Calculated properties

MACE-MPA-0 (machine-learned potential) run on HfGe2SiO8 in No. 65 finished: volume of the unit cell = 238.1 Å³, number of atoms in the cell = 24
DFT-LDA run on ordered Cs0.5Rb0.5LaSi4 in No. 5 finished: volume of the unit cell (24 atoms) = 554.7 Å³
DFT (PBEsol) run on CaGeO3 in No. 167 finished: volume of the unit cell (hexagonal axes, Z = 6) = 425.8 Å³
SevenNet-0 (machine-learned potential) run on wurtzite AlP in No. 186 finished: volume of the unit cell = 83.33 Å³, number of formula units Z = 2, volume per atom = 20.83 Å³